{"compound": "YFe3Al9", "space_group": "C2/m, monoclinic", "method": "r²SCAN", "volume of the unit cell (Z = 2) [Å³]": 391.3}
{"compound": "ZrHfN2", "space_group": "R-3m", "method": "SCAN+rVV10", "volume of the unit cell (hexagonal axes, 12 atoms) [Å³]": 139.9}